DFT results

La3Fe5ZrO14 [P321] by PBE+U => unit-cell volume 320.2 Å³, number of atoms in the cell 23, volume per atom 13.92 Å³
MgCd2Te3 [Cc] by MACE-MPA-0 (machine-learned potential) => unit cell volume (Z = 4) 865.9 Å³